DFT results

With r2SCAN+rVV10, we obtain for La6Sb3AsS2 [C2/m] a unit cell volume of 734.4 Å³ and a number of formula units Z of 2. Calculations on Mg3Al2Se6 [R3] with DFT (r2SCAN) yield a unit cell volume (hexagonal axes) of 874.6 Å³ and a number of atoms in the cell of 33. With r2SCAN+U, we obtain for Cu3GeSi2O9 [P-1] a unit cell volume of 482.7 Å³ and a number of atoms in the cell of 30. With DFT (LDA), we obtain for AlGa3P3As [Amm2] a unit cell volume of 329.8 Å³, a number of atoms in the cell of 16 and a volume per atom of 20.61 Å³. Calculations on Sc4InN5 [Immm] with DFT (r2SCAN) yield a unit cell volume (20 atoms) of 234.4 Å³ and a volume per atom of 11.72 Å³. With DFT (LDA), we obtain for Hf3Ga [Pm-3n] a unit cell volume (Z = 2) of 151.1 Å³ and a volume per atom of 18.89 Å³. With SG4, we obtain for Zr2RhNiCu2Al2 [P-4m2] a unit cell volume of 118.1 Å³, a number of formula units Z of 1 and a volume per atom of 14.76 Å³. Calculations on MgO [Ibam] with DFT (r2SCAN) yield a unit cell volume (48 atoms) of 542.4 Å³. With DFT (r2SCAN), we obtain for L12 LaPd3 [Pm-3m] a unit cell volume of 74.16 Å³ and a number of atoms in the cell of 4. With r2SCAN+SOC, we obtain for Mg2Sc2Cu3Zn [P-4m2] a unit cell volume of 130.7 Å³ and a number of formula units Z of 1. With DFT (r2SCAN), we obtain for Tl2SiO3 [Cmc21] a unit cell volume (Z = 4) of 432.2 Å³. With DFT (PBE), we obtain for Cr6Ru4Ni2B [Fd-3m] a unit cell volume (104 atoms) of 1276 Å³. With DFT (r2SCAN), we obtain for Ti2NbMoAl4 [Pmmm] a unit cell volume (Z = 1) of 127.0 Å³. Calculations on Cr2O [P-3m1] with MS2 (remark: not the ground state; doubtful) yield a unit cell volume (3 atoms) of 28.23 Å³ and a volume per atom of 9.409 Å³. With DFT (r2SCAN), we obtain for Ba3GaN3 [P2_1/c] a unit cell volume (28 atoms) of 559.4 Å³. Calculations on SnGeO4 [I-4m2] with DFT (PBEsol) yield a unit cell volume of 146.1 Å³, a number of formula units Z of 2 and a volume per atom of 12.17 Å³. Calculations on Ru3Pt [Pm-3m] with DFT (PBEsol) yield a unit cell volume (Z = 1) of 54.81 Å³ and a volume per atom of 13.70 Å³. Calculations on WTi2S2Se4 [P3m1] with r2SCAN+D3(BJ) yield a unit cell volume (Z = 1) of 190.0 Å³ and a volume per atom of 21.12 Å³. With DFT (PBE), we obtain for fcc elemental lead a unit cell volume (4 atoms) of 127.3 Å³ and a volume per atom of 31.81 Å³. With HSE06+D3, we obtain for Cu2MgSnTe4 [I-42m] a unit cell volume (16 atoms) of 457.0 Å³. With rev-vdW-DF2, we obtain for Ti2VS4Te2 [C2/m] a unit cell volume of 380.8 Å³ and a number of atoms in the cell of 18. With WC, we obtain for zinc monoxide (ZnO) a unit cell volume of 47.57 Å³ and a number of formula units Z of 2. Calculations on Cd [P6/mmm] with DFT (PBE) yield a unit cell volume of 70.76 Å³, a number of atoms in the cell of 3 and a volume per atom of 23.59 Å³. With r2SCAN+rVV10, we obtain for ZrAgCu4 [F-43m] a unit cell volume (Z = 4) of 329.4 Å³. Calculations on lithium strontium hexafluoroaluminate (LiSAF) with RPBE yield a unit cell volume of 251.3 Å³, a number of formula units Z of 2 and a volume per atom of 13.96 Å³. Calculations on ZnSiN2 [I-42d] with PET-MAD-S 1.6 (machine-learned potential) yield a unit cell volume (Z = 4) of 163.7 Å³ and a volume per atom of 10.23 Å³. Calculations on Li2NiO3 [C2/c] with r2SCAN+U yield a unit cell volume of 377.8 Å³, a number of atoms in the cell of 48 and a volume per atom of 7.870 Å³. With DFT (LDA), we obtain for lead monosulfide (PbS) [Cmcm] a unit cell volume of 193.0 Å³, a number of atoms in the cell of 8 and a volume per atom of 24.13 Å³. Calculations on ScCuP2Se6 [P-31c] with PET-OMAD-S+D3(BJ) (machine-learned potential) yield a unit cell volume (Z = 2) of 413.8 Å³. Calculations on MgHg3STe3 [Pm] with DFT (PBEsol) yield a unit cell volume (8 atoms) of 253.6 Å³. With DFT (PBE), we obtain for CsRb3Pd2Bi2As2 [Amm2] a unit cell volume of 731.8 Å³, a number of formula units Z of 2 and a volume per atom of 36.59 Å³. With DFT (r2SCAN), we obtain for Rb2Si2O5 [C2/c] a unit cell volume (72 atoms) of 1259 Å³.